First-principles data

Within PET-OMat-S (machine-learned potential), ordered AlTe<sub>0.75</sub>S<sub>0.25</sub> (Pm-3m, cubic) is found to have a volume of the unit cell of 189.2 Å³, a number of atoms in the cell of 8 and a volume per atom of 23.65 Å³. Within r²SCAN+rVV10, CaNaSb (P-62m, hexagonal) is found to have a volume of the unit cell of 256.6 Å³ and a number of atoms in the cell of 9. AcLuNa<sub>2</sub>Te<sub>4</sub> (P2/m, monoclinic) was studied in MN15, where its volume of the unit cell (Z = 1) equals 267.2 Å³. Within r²SCAN, Pd2Cd3 (P-3m1) is found to have a volume of the unit cell (Z = 1) of 98.18 Å³. LiNiRhSb (P4/nmm) was studied in GGA-PBEsol, where its volume of the unit cell (Z = 2) equals 108.5 Å³. Within LDA, BiFTe (P6<sub>3</sub>mc, hexagonal) is found to have a volume of the unit cell of 155.9 Å³ and a number of atoms in the cell of 6. In4Ni4BiSb3 (P-43m) was studied in r²SCAN, where its volume of the unit cell (12 atoms) equals 245.5 Å³ and its volume per atom equals 20.46 Å³. Ca<sub>2</sub>Ir (Fm-3m, cubic) was studied in r²SCAN+rVV10, where its volume of the unit cell (Z = 4) equals 314.2 Å³. Within CHGNet 0.3.0 (machine-learned potential), B2 LaMg (Pm-3m) is found to have a volume of the unit cell of 62.60 Å³, a number of atoms in the cell of 2 and a volume per atom of 31.30 Å³. Pb<sub>5</sub>STe<sub>4</sub> (I4/mmm, tetragonal) was studied in GFN1-xTB (tight binding), where its volume of the unit cell equals 575.3 Å³, its number of formula units Z equals 2 and its volume per atom equals 28.76 Å³. AlInNiO<sub>4</sub> (P222<sub>1</sub>, orthorhombic) was studied in r²SCAN+U, where its volume of the unit cell equals 308.8 Å³, its number of formula units Z equals 4 and its volume per atom equals 11.03 Å³. dolomite-type SrB2SnO6 (R-3) was studied in SevenNet-l3i5 (machine-learned potential), where its volume of the unit cell (hexagonal axes) equals 370.0 Å³ and its number of atoms in the cell equals 30. Within PET-OMAD-S (machine-learned potential), AlHfO<sub>6</sub>Sr<sub>2</sub> (Fm-3m, cubic) is found to have a volume of the unit cell (40 atoms) of 488.7 Å³. Pb<sub>5</sub>SSe<sub>2</sub>Te<sub>2</sub> (Immm, orthorhombic) was studied in HSE06, where its volume of the unit cell equals 618.4 Å³ and its number of formula units Z equals 2. Within TM, MoNiPtW (Pmmm, orthorhombic) is found to have a volume of the unit cell (Z = 1) of 56.42 Å³. Within GGA-PBEsol, As<sub>4</sub>Ga<sub>2</sub>In<sub>5</sub>N<sub>3</sub> (R3m, rhombohedral) is found to have a volume of the unit cell (hexagonal axes, Z = 3) of 876.7 Å³.